Calculated properties

SevenNet-l3i5 (machine-learned potential) gives Cu2ScAlO4 (P-3m1) a unit cell volume of 92.98 Å³, a number of formula units Z of 1 and a volume per atom of 11.62 Å³.
HSE06 gives Li$_{2}$SiO$_{3}$ (No. 9) a cell volume V (24 atoms) of 235.9 Å³ and a volume per atom of 9.830 Å³.
HISS gives Ge$_{4}$MgSSe$_{4}$ (No. 160) (remark: doubtful: it relaxed to a cell whose proportions differ from the given one's by over 8%) a volume of the unit cell (hexagonal axes) of 685.5 Å³ and a number of atoms in the cell of 30.
vdW-DF-cx predicts that BiNaS$_{2}$ (No. 123) has a unit cell volume (4 atoms) of 93.03 Å³.
r2SCAN predicts that Zn3InGaN4 (P1) has a conventional cell volume of 357.8 Å³ and a number of atoms in the cell of 27.
HSE06 predicts that LaYRu2Si2 (P4mm) has a conventional cell volume of 121.8 Å³ and a number of formula units Z of 1.
r2SCAN gives PdBa$_{2}$ (No. 58) a unit cell volume (Z = 2) of 269.8 Å³ and a volume per atom of 44.96 Å³.
MACE-MPA-0 (machine-learned potential) predicts that CeSi (No. 62) has a cell volume of 184.2 Å³, a number of formula units Z of 4 and a volume per atom of 23.03 Å³.
r2SCAN predicts that FeRu$_{2}$HfC (No. 12) has a volume of the unit cell (10 atoms) of 126.0 Å³.
rVV10 gives NiPtTe$_{4}$ (No. 10) a conventional cell volume (Z = 1) of 152.1 Å³.
PBEsol gives GeSi$_{2}$N$_{4}$ (No. 11) a conventional cell volume (14 atoms) of 157.8 Å³.
LDA gives Cd6SeTe5 (R3) a unit-cell volume (hexagonal axes, 36 atoms) of 1169 Å³.
LDA predicts that Ba3Tb2P4S16 (Pbcn) has a conventional cell volume (Z = 4) of 2316 Å³.
r2SCAN predicts that Sn$_{2}$ZnNiYb$_{2}$ (No. 26) has a cell volume of 256.4 Å³, a number of formula units Z of 2 and a volume per atom of 21.37 Å³.
r2SCAN gives AlTa$_{2}$Ti$_{2}$C$_{3}$ (No. 194) a cell volume (16 atoms) of 199.7 Å³.
r2SCAN gives GaTi$_{2}$O (No. 160) a unit cell volume (hexagonal axes) of 152.7 Å³ and a number of atoms in the cell of 12.
r2SCAN gives Zn$_{2}$AgY$_{3}$ (No. 123) a cell volume V (6 atoms) of 138.0 Å³ and a volume per atom of 23.00 Å³.
optB86b-vdW predicts that matlockite-type PbIF has a unit cell volume (Z = 2) of 158.9 Å³.
r2SCAN predicts that Pd$_{6}$VY (No. 123) has a volume of the unit cell (8 atoms) of 126.8 Å³ and a volume per atom of 15.85 Å³.
r2SCAN predicts that In$_{2}$Ba (No. 74) has a volume of the unit cell (Z = 4) of 391.3 Å³.
LDA predicts that ZnY2F8 (C2/m) has a cell volume (Z = 2) of 273.6 Å³.
r2SCAN predicts that Ni$_{4}$Co$_{2}$Si$_{3}$ (No. 62) has a unit-cell volume of 382.7 Å³ and a number of formula units Z of 4.
PBEsol gives Ta$_{5}$ZrB$_{6}$ (No. 12) a conventional cell volume (24 atoms) of 293.4 Å³ and a volume per atom of 12.22 Å³.
Stillinger-Weber (force field) gives Cd2Zn3S2Te3 (R3m) a volume of the unit cell (hexagonal axes) of 802.3 Å³, a number of atoms in the cell of 30 and a volume per atom of 26.74 Å³.
LDA gives Zn$_{6}$S$_{3}$SeTe$_{2}$ (No. 156) a unit-cell volume (Z = 1) of 263.6 Å³.
r2SCAN gives SnVTi (No. 164) a volume of the conventional unit cell (Z = 2) of 105.6 Å³ and a volume per atom of 17.60 Å³.
r2SCAN gives SrCuPH (P4/nmm) a unit cell volume (8 atoms) of 134.1 Å³.
PET-MAD-S 1.6 (machine-learned potential) predicts that SnPbCd8Se2Te8 (Cmmm) has a cell volume (40 atoms) of 1127 Å³ and a volume per atom of 28.18 Å³.
r2SCAN predicts that orthorhombic Ag$_{2}$SO$_{4}$ (No. 70) has a volume of the unit cell of 765.0 Å³, a number of formula units Z of 8 and a volume per atom of 13.66 Å³.
r2SCAN predicts that Zr$_{2}$ScKO$_{6}$ (No. 25) has a conventional cell volume of 141.6 Å³ and a number of formula units Z of 1.
PET-OMAD-S+D3(BJ) (machine-learned potential) predicts that SnCl$_{3}$ (No. 148) has a unit cell volume (hexagonal axes, 24 atoms) of 761.0 Å³ and a volume per atom of 31.71 Å³.
B3LYP predicts that CdNa$_{2}$Ge$_{2}$Se$_{6}$ (No. 9) (remark: it relaxed far from the starting structure) has a cell volume V of 1360 Å³ and a number of formula units Z of 4.